{"formula": "Ca4Fe9O17", "sg": "P1", "xc": "r2SCAN+U+rVV10", "net magnetic moment μ [μB per atom]": 0.5}
{"formula": "cubic Ti3Sb", "sg": "Pm-3m", "xc": "r2SCAN", "net magnetic moment μ [μB per atom]": 0.0}